Calculated properties

| formula | symmetry | functional | remark | net moment [μB/formula unit] |
|---|---|---|---|---|
| Hg2O | P3121, no. 152 | r²SCAN+D4 | - | 0.00 |
| CdGdNiGe2 | F222 | PBEsol+U | another spin order may be lower | 7.10 |
| RbMnBi | P4/nmm, no. 129 | r²SCAN+rVV10 | - | 0.00 |
| PdGeS | Pbca | r²SCAN | - | 0.00 |